r²SCAN run on Na6Ca3P4S16 (R3m, no. 160) finished: density of states effective mass for electrons = 2.4 mₑ, N_c at 300 K = 9.3e+19 cm⁻³, energy separation to the next conduction band = 0.37 eV, hole effective mass = 1.7 mₑ, density-of-states mass m_d* for holes = 4.7 mₑ, N_V (300 K) = 2.6e+20 cm⁻³
r²SCAN run on Ba3Pd6Al2 (Im-3m) finished: absolute value of eQV_zz/h at the palladium nucleus = 195 MHz, highest NQR transition frequency for Pd = 57.7 MHz, electric field gradient V_zz at Al = 4.01 ×10²¹ V/m², (V_xx − V_yy)/V_zz at the Al site = 0.00, absolute value of eQV_zz/h at the aluminum nucleus = 14.2 MHz, highest NQR transition frequency for Al = 4.26 MHz
r²SCAN run on Sc4PdAg3(110) (P4/mmm, no. 123), terminated by Sc4PdAg3 over Sc4PdAg3 finished: WF = 3.59 eV
r2SCAN with spin–orbit coupling run on hexagonal Na3Bi (P63/mmc), holes (remark: The undoped crystal's own electrons and holes change the coefficient by 10 μV/K or more up to 10¹⁹ per cm³ at 300 K, up to 10²⁰ at 600 K and up to 10²⁰ at 900 K, and the second set's often at heavier doping and lower temperature too. Those values, of which some even have their sign reversed, hang on the gap, and on giving electrons and holes the same relaxation time. r2SCAN can close a real gap) finished: (S²σ/τ)_max at T = 300 K subject to abs(S) ≥ 100 μV/K = 4.0 ×10¹⁰ W/(m K² s)
r²SCAN run on Sr4Cd3Tl (I4/mmm), (100) surface finished: surface energy σ = 0.56 J/m2
r²SCAN run on Pb4SnS4Te (I4mm, no. 107), +0.5% uniaxial strain along [100] (remark: doubtful) finished: directionally averaged hole effective mass (harmonic mean) = 0.327 mₑ
r2SCAN+rVV10 shifted to the HSE06 gap run on ZnAmCl4 (I41/a, no. 88) finished: ordinary-ray index of refraction at a wavelength of 589 nm = 2.03, index of refraction along c at a wavelength of 589 nm = 2.00
the study of a defect (r2SCAN, against HSE06's band edges) run on Mg2SnGeN4 (Pmn21), interstitial O finished: E_f(defect) at E_F = (E_V + E_C)/2 for the most favorable chemical potentials = 4.87 eV, ΔE_f of the interstitial (E_F at mid-gap, μ of the pure element) = 0.23 eV
r2SCAN with HSE06 band edges run on tetragonal LiBO2, point defect Ge_B (remark: further charges may be stable) finished: ZPL (h⁺ capture at q = -1) = 5.88 eV, relaxation energy E_rel (hole capture, initial charge -1) = 1.80 eV, mean phonon energy of the q → q + 1 hole-capture transition with q = -1 = 86 meV, classical barrier for nonradiative hole capture in charge state -1 = 2.32 eV, PL band maximum ħω_max for radiative capture of a VBM hole in charge state -1 = 4.08 eV, emission FWHM at 300 K for hole capture in charge state -1 = 0.96 eV
r2SCAN with spin–orbit coupling run on SrP2S6 (C2/c) finished: r2SCAN+SOC band gap = 2.35 eV
r²SCAN run on α-Sr2CrO4 (I4/mmm) finished: crystal density = 5.38 g/cm³, formation energy ΔE_cp relative to the most competing phases = -8 meV per atom, E_coh per atom = 5.44 eV/atom, total density of states (TDOS) at E_F = 0.22 per eV per atom
r²SCAN run on CaLa3N4 (Pm-3m, no. 221) finished: ω_p = 3.26 eV, root mean square (RMS) electron velocity on the Fermi surface = 3.69 ×10⁵ m/s, ρ_0 × λ = 18.9 ×10⁻¹⁶ Ω m², degree of spin polarization of the current = -93 %
HSE06 run on Al2CS (R-3m, no. 166) finished: computed min. direct gap = 1.608 eV
PBEsol run on Pd4S (P-421c), +2% uniaxial strain along [110] finished: softest optical mode frequency at q = 0 (negative if unstable) = 57.76 1/cm
r²SCAN run on Zr3Rh2Cu (Cmmm, no. 65) finished: stiffness coefficient c11 = 209 GPa, stiffness coefficient c12 = 122 GPa, stiffness coefficient c13 = 141 GPa, stiffness coefficient c22 = 213 GPa, stiffness coefficient c23 = 139 GPa, stiffness coefficient c33 = 202 GPa
r2SCAN+rVV10 with HSE06 band edges run on AlB2(10-11)/TlInTe2(100) Schottky contact (remark: this method failed a lab check: a barrier's change between two metals on one substrate) finished: electron injection barrier = 0.0293 eV, hole injection barrier = 0.883 eV